Boltzmann equation in PET-OMat, on a structure that the potential relaxed and DFT didn't run on K10Ni4CoO10 (I4/m), temperature: 300 finished: share of the heat-carrying phonons' scattering that is by four-phonon collisions at 300 K by the Boltzmann equation in a learned potential = 18.8 %, free path beyond which half of the heat is carried at 300 K by the Boltzmann equation in a learned potential = 7.5 nm, lattice thermal conductivity along a at 300 K by the Boltzmann equation in a learned potential = 1.55 W/(m K), lattice thermal conductivity along b at 300 K by the Boltzmann equation in a learned potential = 1.55 W/(m K), lattice thermal conductivity along c at 300 K by the Boltzmann equation in a learned potential = 2.35 W/(m K)